Calculated properties

We ran PBEsol, with HSE06's band energies on zinc-blende indium phosphide and found that its acoustic phonon contribution to electron resistivity (to the nearest 5%) is 0.00 %, its τ_m (electrons) is 270 fs, its electron mobility along the highest-mobility axis (full matrix elements) is 4600 cm² V⁻¹ s⁻¹, its n-type Seebeck coefficient magnitude predicted by that model for 10¹⁸ carriers/cm³ is 160 μV/K, its HSE06 electron DOS effective mass is 0.10 m_e and its acoustic-phonon contribution to the hole resistivity, to the nearest 5% is 25 %.